Compound & Space group & Functional & Result \\
\hline
Ba₂SrWO₆ & P2₁/c & r2SCAN & magnitude of e²qQ/h at the Sr site 14.0 MHz; Sr NQR frequency ν_NQR (highest line) 2.24 MHz; Vzz at the W nucleus 2.00 ×10²¹ V/m²; η of the EFG at W 0.89 \\
Sr2Pt4AlSi3 & P-4m2 & r2SCAN & magnitude of e²qQ/h at the Al site 2.61 MHz; Al NQR frequency ν_NQR (highest line) 0.784 MHz \\
VAlGe & P3212 & r2SCAN & magnitude of e²qQ/h at the Al site 7.37 MHz; Al NQR frequency ν_NQR (highest line) 2.21 MHz; Vzz at the Ge nucleus -6.86 ×10²¹ V/m²; η of the EFG at Ge 0.22; magnitude of e²qQ/h at the Ge site 32.5 MHz; Ge NQR frequency ν_NQR (highest line) 5.40 MHz \\
Hf₂AuAl₃ & R-3m & r2SCAN & magnitude of e²qQ/h at the Al site 3.18 MHz; Al NQR frequency ν_NQR (highest line) 0.954 MHz \\
La2Pd6Ge & C2/m & r2SCAN & magnitude of e²qQ/h at the Ge site 31.3 MHz; Ge NQR frequency ν_NQR (highest line) 5.13 MHz \\
Ba₂Pd₆AgB & R-3m & r2SCAN & magnitude of e²qQ/h at the Pd site 113 MHz; Pd NQR frequency ν_NQR (highest line) 32.9 MHz; Vzz at the Ag nucleus -14.2 ×10²¹ V/m²; η of the EFG at Ag 0.00; Vzz at the B nucleus 0.00 ×10²¹ V/m² \\
Ba₂Mg₃Cu₂ & C2/m & r2SCAN & magnitude of e²qQ/h at the Cu site 20.3 MHz; Cu NQR frequency ν_NQR (highest line) 10.5 MHz \\
LiCuNp₂O₂Te₂ & P-4m2 & r2SCAN & magnitude of e²qQ/h at the Cu site 4.20 MHz; Cu NQR frequency ν_NQR (highest line) 2.20 MHz; Vzz at the Te nucleus -12.3 ×10²¹ V/m²; η of the EFG at Te 0.22 \\
MgCoSnF₆ & P312 & r²SCAN+U & magnitude of e²qQ/h at the Co site 98.2 MHz; Co NQR frequency ν_NQR (highest line) 21.0 MHz; Vzz at the Sn nucleus -2.10 ×10²¹ V/m²; η of the EFG at Sn 0.00; Vzz at the F nucleus -5.20 ×10²¹ V/m²; η of the EFG at F 0.64 \\
Na₃In₃GeO₈ & R-3m & r2SCAN & magnitude of e²qQ/h at the In site 177 MHz; In NQR frequency ν_NQR (highest line) 29.4 MHz; Vzz at the Ge nucleus 2.24 ×10²¹ V/m²; η of the EFG at Ge 0.00; magnitude of e²qQ/h at the Ge site 10.6 MHz; Ge NQR frequency ν_NQR (highest line) 1.77 MHz \\
BaPdPtSn & R3m & r2SCAN & magnitude of e²qQ/h at the Pd site 149 MHz; Pd NQR frequency ν_NQR (highest line) 44.7 MHz; Vzz at the Sn nucleus 16.1 ×10²¹ V/m²; η of the EFG at Sn 0.00 \\
Gd₂VZnAs₂O₂ & P-4m2 & r2SCAN & magnitude of e²qQ/h at the V site 0.689 MHz; V NQR frequency ν_NQR (highest line) 0.148 MHz; Vzz at the Zn nucleus 2.45 ×10²¹ V/m²; η of the EFG at Zn 0.20; magnitude of e²qQ/h at the Zn site 7.22 MHz; Zn NQR frequency ν_NQR (highest line) 2.15 MHz \\